First-principles data

Formula  Symmetry  System  Functional  Remark  Result
Hf1 S8 Ti2 Zr1  #35  -1% biaxial strain in the (001) plane  GFN1-xTB (tight binding)  doubtful: the gap is so narrow that the bands may be inverted  orientationally averaged effective hole mass (harmonic average) 0.284 m_0
Ga2 La1 Ni2  #139  -  DFT (r2SCAN)  -  magnetic moment per atom 0.00 Bohr magnetons per atom
rocksalt ZrN  #225  -  DFT-LDA  -  electronic DOS in a window of about ±0.4 eV centered on the Fermi energy 0.311 states/eV per atom
Bi1 In2 Sb1  #99  isolated sheet, 2 layers  PBE+D3(BJ)  doubtful  energy of cleavage 1.01 J m-2
B4 Ni1 Sc1  #65  -  DFT (PBE)  -  mass per unit volume 4.62 g/cc; E_hull (compound itself excluded from the hull) -56 meV/atom; cohesive energy 6.21 eV atom⁻¹; density of states at the Fermi level 0.33 per eV per atom
Al1 Cl1 Se1  #58  -  G0W0@r²SCAN  -  theoretical Eg,dir − Eg (G0W0, no excitonic effects) 0.07 eV
PdZrSe2S2  P-3m1  temperature: 300  Boltzmann equation in PET-MAD, on a structure that the potential relaxed and DFT didn't  -  orientationally averaged κph at T = 300 K from the BTE with MLIP force constants 16.63 W/m-K; maximum directional lattice thermal conductivity κ_lat at T = 300 K (BTE with MLIP force constants) 24.59 W/m-K; lowest directional lattice thermal conductivity at 300 K from the Boltzmann transport equation with a machine-learning interatomic potential 0.71 W/m-K; ratio of maximum to minimum directional lattice thermal conductivity at 300 K from the Boltzmann transport equation with a machine learning interatomic potential 34.74; MLIP-BTE average κ_lat at 300 K with no isotope scattering 17.53 W/m-K; average fractional linewidth Γ/ω at T = 300 K from the phonon BTE with an ML potential 1.5 %
Bi3 Cs7 Cu2  #166  -  DFT (r2SCAN)  -  cell volume per atom 46.2 Å³ per atom
Cs2 Hf2 K1 S10 Sc3  #8  -  r²SCAN+rVV10  -  static dielectric constant ε0 14.1
Ag3 S4 Ti1  #215  -  DFT (PBEsol)  -  mass per unit volume 4.00 g/cc; density of states at the Fermi level 0.55 per eV per atom
Br2 La1 Lu1 O2  #51  -  DD-r²SCANH with spin-orbit coupling  -  theoretical bandgap 6.40 eV
Hf1 N2 Zr1  #123  -  DFT (PBEsol)  -  mass per unit volume 10.69 g/cc; nearest-neighbor distance averaged over all atoms 2.261 Å; mean bond length at the Zr site for 6-fold coordination 2.261 Å; mean bond length at the Hf site for 6-fold coordination 2.261 Å
Hf2CN  P-3m1  -  DFT (PBEsol)  -  unit cell dimension a 3.169 Å; unit-cell parameter c 5.459 Å; mass per unit volume 13.39 g/cc; nearest-neighbor distance averaged over all atoms 2.276 Å
B1 Eu1 O3  #167  -  DFT (r2SCAN)  -  mass per unit volume 5.53 g/cc; E_hull (compound itself excluded from the hull) 62 meV/atom; cohesive energy 6.34 eV atom⁻¹
Au1 O6 Sm3  #2  -  DFT (PBE)  -  formation enthalpy -2.64 eV atom⁻¹
Cu1 S3 Ta1  #63  -  rev-vdW-DF2  -  formation enthalpy -0.70 eV atom⁻¹
TaCoNiAl  P4mm  -  SevenNet-0 (machine-learned potential)  -  bulk elastic modulus 181 GPa
Au1 Sb7 Sn2  #160  -  DFT (PBEsol)  -  mass per unit volume 7.89 g/cc; density of states at the Fermi level 0.49 per eV per atom
Br1 Cl1 Cs1 F1  #8  -  DFT (r2SCAN)  -  theoretical bandgap 3.15 eV
Cr1 N5 Ti3 Zr1  #107  -  DFT (r2SCAN)  -  magnetic moment per atom 0.25 Bohr magnetons per atom
Th2IrCl2  P-3m1  -  HSE06+D3  -  theoretical bandgap 0.00 eV
S1 Ta1 Te1  #156  -  r²SCAN+rVV10, for the best-conducting or the mean polarisation  -  energy ħω_pl of the lowest plasma resonance (highest-conductivity or mean polarisation) 20.15 eV
Cr2 O5 P1  #15  -  r²SCAN+U  -  mass per unit volume 4.11 g/cc; E_hull (compound itself excluded from the hull) 45 meV/atom
Cl1 Rh1 Te1  #59  -  r²SCAN+D4  -  mass per unit volume 6.29 g/cc; E_hull (compound itself excluded from the hull) 57 meV/atom; density of states at the Fermi level 0.20 per eV per atom